Computed values

* Cs3GaU3S8 (R-3m, no. 166): r2SCAN+rVV10 calculated lowest direct bandgap 0.61 eV, calculated band gap including spin-orbit coupling 0.46 eV
* Ba2AgWO6 (C2/m, no. 12): DFT-HSE06 calculated lowest direct bandgap 1.92 eV, calculated band gap including spin-orbit coupling 1.86 eV